Compound & Symmetry & Theory & Result \\
\hline
BeHfTe & P6$_3$/mmc & r2SCAN+rVV10 & unit cell volume 250.9 Å³; number of atoms in the cell 12 \\
SrIrIn & Pnma & vdW-DF-cx & unit cell volume 278.1 Å³; number of formula units Z 4 \\
cubic Co$_3$Se$_4$ & - & DFT-r2SCAN & unit cell volume 938.5 Å³; number of formula units Z 8 \\
TaW$_2$Mo$_8$ & C2/m & PET-MAD-S 1.6 (machine-learned potential) & unit cell volume 351.8 Å³; number of atoms in the cell 22 \\
Cd12Zn3SnS16 & I-43m & r2SCANh & unit cell volume 1569 Å³; number of atoms in the cell 64 \\
ordered AuAl$_{1.25}$Ga$_{0.75}$ & P$\bar{4}$2m & DFT-PBE & unit cell volume (12 atoms) 227.3 Å³ \\
CaYAu2Si2 & P-6m2 & DFT-r2SCAN & unit cell volume (6 atoms) 126.4 Å³ \\
Ba$_2$FeRuO$_6$ & Fm$\bar{3}$m & PET-OMat-S (machine-learned potential) & unit cell volume (Z = 4) 530.4 Å³ \\